Calculated properties

orthorhombic magnesium orthoborate (Mg₃(BO₃)₂) (Pnnm, orthorhombic) / revPBE / conventional cell volume (22 atoms) 216.5 Å³
orthorhombic gadolinium scandate / rigid-ion Morse (force field) / unit cell volume (Z = 4) 254.0 Å³ / volume per atom 12.70 Å³
orthorhombic Au₂Ge (Pbcn, orthorhombic) / r2SCAN / unit cell volume (24 atoms) 453.4 Å³
monoclinic manganese metavanadate (MnV₂O₆) (C2, monoclinic) / r2SCAN / cell volume (18 atoms) 411.8 Å³
orthorhombic InGa₂N₃ (Imm2, orthorhombic) / PBE+D3 / unit cell volume 156.2 Å³ / number of formula units Z 2
matlockite-type BaFI (P4/nmm, tetragonal) / WC / unit cell volume (Z = 2) 163.6 Å³
monoclinic ScTaS₆ (Pm, monoclinic) / rev-vdW-DF2 / cell volume V (8 atoms) 154.9 Å³
tetragonal Sc₃Rh₂Pd (P4/mmm, tetragonal) / r2SCAN / cell volume 101.9 Å³ / number of atoms in the cell 6 / volume per atom 16.99 Å³
MgHgCd (I4mm) / r2SCAN+rVV10 / cell volume (Z = 2) 125.2 Å³
monoclinic Cu₂B₂SSe₃ (Pc, monoclinic) / PBEsol (remark: doubtful: it relaxed to a cell whose proportions differ from the given one's by over 8%) / cell volume 252.5 Å³ / number of formula units Z 2
orthorhombic Li₅CuO₃ (Immm, orthorhombic) / r2SCAN / unit cell volume 169.6 Å³ / number of atoms in the cell 18 / volume per atom 9.420 Å³
orthorhombic KLuSnO₄ (Pnma, orthorhombic) / r2SCAN+rVV10 / volume of the unit cell 378.6 Å³ / number of atoms in the cell 28 / volume per atom 13.52 Å³
rhombohedral K₂SBr₃I₃ (R3m, rhombohedral) / PBEsol / unit cell volume (hexagonal axes, 27 atoms) 905.1 Å³
B2 ScRu (Pm-3m) / PBEsol / unit cell volume 31.76 Å³ / number of formula units Z 1 / volume per atom 15.88 Å³
monoclinic InAl₃Sb₂As₂ (Cm, monoclinic) / LDA / conventional cell volume 424.1 Å³ / number of atoms in the cell 16
rhombohedral AlCu (R3̄m, rhombohedral) / PBEsol / unit-cell volume (hexagonal axes, Z = 3) 79.97 Å³ / volume per atom 13.33 Å³
orthorhombic Ba₂YGaTe₅ (Cmc2₁, orthorhombic) / revPBE+D3 / conventional cell volume (Z = 4) 1223 Å³
Y3Au2Al (P4/mmm) / r2SCAN / cell volume V (6 atoms) 139.4 Å³
trigonal (CNCl)(CCl₄) (P3m1, trigonal) / r2SCAN+D4 / unit cell volume (8 atoms) 217.0 Å³ / volume per atom 27.13 Å³
TlBaSe2 (I-42m) / r2SCAN+rVV10 / cell volume V (Z = 4) 478.6 Å³
rhombohedral Ba₂ScWO₆ (R3̄m, rhombohedral) / r2SCAN+U / volume of the unit cell (hexagonal axes, Z = 3) 413.7 Å³
filled skutterudite CaFe₄Sb₁₂ / PBE+U / volume of the unit cell 855.4 Å³ / number of formula units Z 2
tetragonal HfV₂N (P4/nmm, tetragonal) / MS1 / volume of the unit cell (Z = 2) 101.5 Å³
rhombohedral MoAsF₆ (R3̄, rhombohedral) / r2SCAN / volume of the conventional unit cell (hexagonal axes, 24 atoms) 335.3 Å³